the ZnO/Mg0.375Cd0.1875Zn0.4375O interface, coherently strained to (10−10)-oriented ZnO was studied in HSE06 + SOC (remark: this method failed a lab check: barrier for holes), where its VBO (ZnO − Mg0.375Cd0.1875Zn0.4375O) equals 0.193 eV.
NbVC2 (space group R-3m) was studied in r²SCAN, where its single-crystal elastic constant C11 equals 548 GPa, its single-crystal elastic constant C12 equals 134 GPa, its single-crystal elastic constant C13 equals 155 GPa, its single-crystal elastic constant C33 equals 559 GPa, its single-crystal elastic constant C44 equals 232 GPa and its single-crystal elastic constant C14 equals 20.5 GPa.
Within GGA-PBEsol, orthorhombic PtCuPS2 (space group Cmc2_1) is found to have a ΔH_f of -0.52 eV atom⁻¹.
BaSrS2 (space group R-3m) was studied in r2SCAN+rVV10, where its ΔH_f equals -2.46 eV atom⁻¹.
Within r2SCAN+rVV10, PbSnS3 (space group Pnma) (at 600 K) is found to have an upper cut-off frequency enclosing 50% of the integrated spectral thermal conductivity κ(ω) for 100 nm grains of 43 cm^-1 and an upper cut-off frequency enclosing 90% of the integrated spectral thermal conductivity κ(ω) for 100 nm grains of 144 cm^-1.
Within HSE06+D3(BJ), monoclinic ordered GaSe0.5S0.5 (space group Cm) is found to have a calculated electronic band gap of 1.89 eV.
Within r2SCAN+U+rVV10 and HSE06, NiV2F12 (space group P-1) is found to have a band center of the strongest IR absorption of 589 cm^-1, an intensity of the strongest IR band of 1150 km/mol, a sum of IR intensities of 6217 km/mol and a maximum polar LO phonon wavenumber of 824 cm^-1.
monoclinic Sc2Se2S(010) (space group C2/m) was studied in r2SCAN+rVV10, where its valence band maximum below the vacuum level equals 5.57 eV.